Within DFT (PBEsol), BGaSb2 (space group R3m, no. 160) is found to have a conventional cell volume (hexagonal axes) of 275.0 Å³, a number of atoms in the cell of 12 and a volume per atom of 22.92 Å³.

Within r2SCAN+rVV10, graphite (C) (space group P63/mmc, no. 194) is found to have a unit-cell volume (4 atoms) of 34.92 Å³.